DFT results

| Compound | Symmetry | Case | Method | Specific surface energy [J/m²] |
|---|---|---|---|---|
| Sc2InS4 | C2/m | (40-1) surface | DFT-r2SCAN | 0.40 |
| Ba2LaAg5S6 | C2/m | (10-1) surface, ending in Ag over AgS | DFT-r2SCAN | 0.49 |
| Tb3GaC(221) | #221 | - | DFT-r2SCAN | 1.34 |
| KAu2(10-11) | #191 | - | r²SCAN+rVV10 | 0.44 |